fcc Ca (#225); LDA; average linear CTE at 300 K 19.41 ppm/K; heat-capacity-weighted average of the mode Grüneisen parameters at 300 K 1.019; C_p at 300 K 25.52 J/(mol K); entropy at 298.15 K 41.52 J/(mol K) [observed: linear thermal expansion coefficient = 22 10⁻⁶/K (fcc, 298 K), Grüneisen parameter = 1.09 (298 K, heat capacity taken from Debye model, expansion and bulk modulus), heat capacity = 26 J/(mol K) (298 K), standard entropy = 41 J/(mol K) (298 K)]
triclinic KSSbSe (#2); r2SCAN+rVV10; lattice vibrational entropy at 50 K 28.4 J/(mol K); lattice vibrational entropy at 100 K 68.0 J/(mol K); lattice vibrational entropy at 200 K 124.8 J/(mol K); lattice vibrational entropy at 298 K 162.0 J/(mol K); lattice vibrational entropy at 600 K 230.0 J/(mol K); lattice vibrational entropy at 1000 K 280.4 J/(mol K)
monoclinic As2BiLa6S3 (#12); r2SCAN+rVV10; ΔE_hull 41 meV/atom; cohesive energy per atom 5.65 eV atom⁻¹; D(E_F) 0.39 per eV per atom; band-structure Sommerfeld coefficient γ_band 11.0 mJ/(mol K²); mass density 6.27 g cm⁻³; formation enthalpy with spin-orbit coupling -2.039 eV atom⁻¹
monoclinic Ru3W5 (#6), in the W5Mo3 lattice; PBEsol+DMFT; Sommerfeld coefficient γ 16.896 mJ/(mol K²)
Ti2Co6C (Fm-3m); r²SCAN; ΔE_hull 106 meV/atom; cohesive energy per atom 5.25 eV atom⁻¹; D(E_F) 0.26 per eV per atom; band-structure Sommerfeld coefficient γ_band 5.58 mJ/(mol K²); mass density 8.07 g cm⁻³
trigonal InLaPdPt (#164); r²SCAN; ΔE_hull 17 meV/atom; cohesive energy per atom 4.98 eV atom⁻¹; D(E_F) 0.48 per eV per atom; band-structure Sommerfeld coefficient γ_band 4.56 mJ/(mol K²); mass density 10.43 g cm⁻³; formation enthalpy with spin-orbit coupling -0.930 eV atom⁻¹
rhombohedral GeNV2 (#166); r²SCAN; ΔE_hull 67 meV/atom; cohesive energy per atom 5.29 eV atom⁻¹; D(E_F) 0.52 per eV per atom; band-structure Sommerfeld coefficient γ_band 4.88 mJ/(mol K²); mass density 6.45 g cm⁻³
monoclinic Cu3Mn3O16Te2 (#8); r2SCAN+U; ΔE_hull 83 meV/atom; D(E_F) 0.18 per eV per atom; band-structure Sommerfeld coefficient γ_band 10.1 mJ/(mol K²); mass density 5.40 g cm⁻³; formation enthalpy with spin-orbit coupling -1.189 eV atom⁻¹
orthorhombic IrNi2Ti3 (#65); r²SCAN; ΔE_hull 36 meV/atom; cohesive energy per atom 5.66 eV atom⁻¹; D(E_F) 0.66 per eV per atom; band-structure Sommerfeld coefficient γ_band 9.30 mJ/(mol K²); mass density 9.02 g cm⁻³; formation enthalpy with spin-orbit coupling -0.576 eV atom⁻¹
orthorhombic AgMo3 (#65); r²SCAN; lowest zone-centre optic mode frequency (negative when imaginary) 33.72 cm-1; average linear CTE at 300 K 8.277 ppm/K; heat-capacity-weighted average of the mode Grüneisen parameters at 300 K 2.095; C_p at 300 K 97.68 J/(mol K); entropy at 298.15 K 135.28 J/(mol K)
CoTiTeO6 (P-31c); r2SCAN+U; lattice vibrational entropy at 50 K 8.1 J/(mol K); lattice vibrational entropy at 100 K 33.3 J/(mol K); lattice vibrational entropy at 200 K 95.4 J/(mol K); lattice vibrational entropy at 298 K 153.0 J/(mol K); lattice vibrational entropy at 600 K 284.4 J/(mol K); lattice vibrational entropy at 1000 K 392.4 J/(mol K)
rhombohedral NaS2Tm (#166); r²SCAN; C_V at 50 K 24.0 J/(mol K); C_V at 100 K 58.4 J/(mol K); C_V at 200 K 85.2 J/(mol K); C_V at 298 K 92.8 J/(mol K); C_V at 600 K 98.0 J/(mol K); C_V at 1000 K 99.2 J/(mol K)